DFT results

| crystal | space group | method | result |
|---|---|---|---|
| NbWAl10 | #149 | MACE-MPA-0 (machine-learned potential) | unit cell volume 185.1 Å³; number of formula units Z 1 |
| LaRhH6 | R-3m | r2SCAN meta-GGA | unit cell volume (hexagonal axes) 221.7 Å³; number of atoms in the cell 24 |
| Sr2MnReBi4 | I-4m2 | DFT-LDA | unit cell volume (Z = 2) 426.2 Å³ |
| ordered Ta0.5Nb0.5Ga3 | #12 | DFT (PBE) | unit cell volume 258.0 Å³; number of atoms in the cell 16 |
| Ru2AgCu3 | Amm2 | DFT (PBEsol) | unit cell volume 157.9 Å³; number of atoms in the cell 12 |
| Li4AlGa3Se8 | I-4m2 | PET-MAD-S 1.6 (machine-learned potential) | unit cell volume (32 atoms) 737.9 Å³ |
| LiLu4AlS8 | #216 | MACE-MPA-0 (machine-learned potential) | unit cell volume (56 atoms) 1287 Å³ |
| Ta2Nb | C2/m | DFT (PBEsol) | unit cell volume 105.7 Å³; number of formula units Z 2 |